DFT results

BiSnCu8Ba4As6 (I-42m, no. 121) by GGA-PBEsol -> unit cell volume 817.7 Å³, number of atoms in the cell 40
ordered Ba0.5Ca0.5PAs (P-1, no. 2) by BEEF-vdW -> conventional cell volume (12 atoms) 309.4 Å³
GaZn3Pt12 (P4/mmm, no. 123) by r²SCAN -> cell volume V (Z = 1) 237.0 Å³
Cr2(CN2)3 (C2/m) by GGA-PBE -> volume of the unit cell (Z = 2) 249.5 Å³, volume per atom 11.34 Å³